Computed values

## CrAuS2 (space group P2/c, no. 13)
r²SCAN results
remark: not the ground state
transverse acoustic velocity v_T in polycrystalline form: 2.293 km/s
Debye temperature Θ_D from the average sound velocity: 287.5 K

## CoMn2Ge (space group Imm2, no. 44)
r²SCAN results
Mn 3d PDOS at E_F (states/eV/Mn atom): 0.57
Co 3d PDOS at E_F (states/eV/Co atom): 0.51
Ge 4s PDOS at E_F (states/eV/Ge atom): 0.054
Ge 4p PDOS at E_F (states/eV/Ge atom): 0.25

## LaGaSe2 (space group P21/m)
r2SCAN+rVV10 shifted to the HSE06 gap results
principal index of refraction at λ = 589 nm with vibration direction 9° from c: 3.94
refractive index (589 nm, nearly ⊥ bc plane): 4.44
n_b(589 nm): 4.79

## ZnRuMo (space group I4mm, no. 107)
r²SCAN results
absorption cross section per unit volume of a small sphere in water from 400 to 700 nm: 8.3 μm²/μm³
absorption cross section per unit volume of a small sphere in water from 700 to 1350 nm: 3.4 μm²/μm³

## Y2LaRb3S6 (space group C2/m, no. 12)
r2SCAN+rVV10 results
calculated lowest direct bandgap: 3.01 eV

## In6ICl5 (space group C2/m, no. 12)
r2SCAN+rVV10 results
convex hull distance ΔE_hull: 66 meV atom⁻¹
cohesive energy (E_coh): 2.85 eV per atom
density: 4.49 g/cm^3
SOC-corrected formation energy: -0.854 eV per atom

## Zn2Ag2La3Si4 (space group Immm, no. 71)
r²SCAN results
reflectance at 450 nm: 48 %
reflectance at 550 nm: 45 %
reflectance at 633 nm: 46 %
reflectance at 650 nm: 46 %

## Ga2Ag2TeS3 (space group C2, no. 5)
r²SCAN results
c_v at 298 K: 0.320 J/g·K

## ZrIn3Sc3Se8 (space group R-3m, no. 166), at 300 K
r2SCAN+rVV10 results
force from third-order IFCs as % of that from second-order IFCs at classical thermal displacements: 20
percentage share of four-phonon interactions in the scattering of heat-conducting phonons: 25
percentage contribution of tunneling to thermal conductivity: 23

## GaIn3Au4 (space group P2/c, no. 13)
r²SCAN results
volume: 20.9 Å³/atom

## Ti4SiGe3Te4 (space group I-42m, no. 121)
MACE-MPA-0 (machine-learned potential) results
Debye temperature Θ_D from the average sound velocity: 391.7 K

## PaCu2NaCl8 (space group P-1, no. 2)
r2SCAN+rVV10 results
energy cost of exfoliation per unit area (ΔE_exf): 11.6 meV/Å^2
exfoliation energy per atom: 54 meV atom⁻¹
depth of the monolayer valence band maximum below the vacuum level: 6.04 eV

## AuAg3La6 (space group P21/m, no. 11)
r²SCAN results
electronic density of states N(E_F) with SO coupling: 0.88 per eV per atom

## CuLa4LiO8 (space group Cmmm, no. 65)
GW (G0W0@r2SCAN) results
calculated lowest direct bandgap: 2.79 eV
quasiparticle renormalization factor Z at the VBM: 0.73
renormalisation factor Z at the conduction-band minimum: 0.72
calculated electronic band gap E_g with SOC included: 2.67 eV
calculated SOC-corrected minimum direct gap: 2.79 eV

## W4Mo3 (space group R-3m), +2.4% biaxial strain in the (0001) plane
r2SCAN-L results
calculated E_gap: 0.00 eV

## Sn2La8Si (space group C2/m, no. 12)
r²SCAN results
J_s: 0.030 T
Fermi-level spin polarization: 10 %